DFT results

Ag3CuIr4(SO4)8 in C2/m, no. 12, gap: HSE06, wavelength: 589, thickness: 500; an independent-particle absorption spectrum with spin-orbit coupling (r2SCAN, with HSE06's shift); computed absorption onset offset E_onset − Eg including SOC 0.04 eV; index of refraction at λ = 589 nm with spin–orbit interaction 1.94; birefringence at 589 nm with SOC 0.154
Cd3Te2S in P3m1, no. 156, gap: HSE06, wavelength: 589, thickness: 500; an independent-particle absorption spectrum with spin-orbit coupling (r2SCAN, with HSE06's shift); computed absorption onset offset E_onset − Eg including SOC 0.19 eV; index of refraction at λ = 589 nm with spin–orbit interaction 2.76; birefringence at 589 nm with SOC 0.074